| compound | space group | method | result |
|---|---|---|---|
| Mn3Pt12Si | P4/mmm | DFT-r2SCAN | ρλ along the worst axis 14.8 ×10⁻¹⁶ Ω m²; transport spin polarization 10 % |
| Mg2 Pd3 Sc1 | Cmmm, No. 65 | DFT-r2SCAN | ρλ along the worst axis 17.4 ×10⁻¹⁶ Ω m² |
| As2 C2 Nb1 V3 | P3m1, No. 156 | DFT-r2SCAN | ρλ along the worst axis 13.5 ×10⁻¹⁶ Ω m² |
| Mn1 Ni1 P2 Sr1 | I-4m2, No. 119 | DFT-r2SCAN | ρλ along the worst axis 34.6 ×10⁻¹⁶ Ω m²; transport spin polarization 100 % |
| Cu1 Mn1 Rh2 | P4/mmm, No. 123 | DFT-r2SCAN | ρλ along the worst axis 8.40 ×10⁻¹⁶ Ω m²; transport spin polarization 21 % |
| B2 Ni2 Sm1 | C2/c, No. 15 | DFT-r2SCAN | ρλ along the worst axis 24.0 ×10⁻¹⁶ Ω m² |
| YbCu4Al8 | I4/mmm | DFT-r2SCAN | ρλ along the worst axis 19.7 ×10⁻¹⁶ Ω m² |
| Ni9 Sc1 Zn2 | P4/mmm, No. 123 | DFT-r2SCAN | ρλ along the worst axis 20.3 ×10⁻¹⁶ Ω m²; transport spin polarization 10 % |
| ZrSiAs | P4/nmm | DFT-r2SCAN | ρλ along the worst axis 58.5 ×10⁻¹⁶ Ω m² |
| In6 Mg5 Sc1 | Immm, No. 71 | DFT-r2SCAN | ρλ along the worst axis 13.7 ×10⁻¹⁶ Ω m² |
| Au1 Sc1 Si1 | P21/m, No. 11 | DFT-r2SCAN | ρλ along the worst axis 119 ×10⁻¹⁶ Ω m² |
| Au2 Ga2 Mg1 Y1 | P-3m1, No. 164 | DFT-r2SCAN | ρλ along the worst axis 13.6 ×10⁻¹⁶ Ω m² |
| Ga1 Rh1 Zn4 | C2/c, No. 15 | DFT-r2SCAN | ρλ along the worst axis 24.9 ×10⁻¹⁶ Ω m² |
| Al1 Ca3 Zn3 | Cmcm, No. 63 | DFT-r2SCAN | ρλ along the worst axis 41.1 ×10⁻¹⁶ Ω m² |
| Ta2 W1 Zn1 | P4/mmm, No. 123 | DFT-r2SCAN | ρλ along the worst axis 25.1 ×10⁻¹⁶ Ω m² |
| C1 Cu1 Nb3 | Cmcm, No. 63 | DFT-r2SCAN | ρλ along the worst axis 27.0 ×10⁻¹⁶ Ω m² |
| Bi4 Pt1 Rh2 | Fdd2, No. 43 | DFT-r2SCAN | ρλ along the worst axis 26.3 ×10⁻¹⁶ Ω m² |
| Au5 Pd1 Zn2 | Pbam, No. 55 | DFT-r2SCAN | ρλ along the worst axis 14.8 ×10⁻¹⁶ Ω m² |
| Au11 Ge1 Sr1 | C2/m, No. 12 | DFT-r2SCAN | ρλ along the worst axis 20.7 ×10⁻¹⁶ Ω m² |
| Ag2 Cl4 Na1 | Imma, No. 74 | r2SCAN+rVV10 | ρλ along the worst axis 64.6 ×10⁻¹⁶ Ω m² |
| Ir9 La2 Sr1 | R-3m, No. 166 | DFT-r2SCAN | ρλ along the worst axis 18.8 ×10⁻¹⁶ Ω m² |
| Ga1 Pd2 Sr8 | Cm, No. 8 | DFT-r2SCAN | ρλ along the worst axis 77.5 ×10⁻¹⁶ Ω m²; transport spin polarization -46 % |
| Ga4 Ti2 Zr1 | I4/mmm, No. 139 | DFT-r2SCAN | ρλ along the worst axis 18.3 ×10⁻¹⁶ Ω m² |
| Ba1 In1 Mg2 Rh1 | P4/mmm, No. 123 | DFT-r2SCAN | ρλ along the worst axis 28.2 ×10⁻¹⁶ Ω m²; transport spin polarization 12 % |
| B4 Ta1 V1 | Immm, No. 71 | DFT-r2SCAN | ρλ along the worst axis 15.3 ×10⁻¹⁶ Ω m² |
| Al3 Cu12 Ge1 | P4/mmm, No. 123 | DFT-r2SCAN | ρλ along the worst axis 9.57 ×10⁻¹⁶ Ω m² |
| In4 Ni1 Yb1 | Cmcm, No. 63 | DFT-r2SCAN | ρλ along the worst axis 24.6 ×10⁻¹⁶ Ω m² |
| Ca5 In4 La1 | P4/mmm, No. 123 | DFT-r2SCAN | ρλ along the worst axis 63.9 ×10⁻¹⁶ Ω m² |
| Rh1 Si1 U1 | Pnma, No. 62 | DFT-r2SCAN | ρλ along the worst axis 34.9 ×10⁻¹⁶ Ω m² |
| Ca1 Mg2 Pd4 Sc1 | R-3m, No. 166 | DFT-r2SCAN | ρλ along the worst axis 13.4 ×10⁻¹⁶ Ω m² |
| Au2 Ge2 La5 | Cmce, No. 64 | DFT-r2SCAN | ρλ along the worst axis 41.5 ×10⁻¹⁶ Ω m² |
| HfZr2Pd5 | Pbam | DFT-r2SCAN | ρλ along the worst axis 21.2 ×10⁻¹⁶ Ω m² |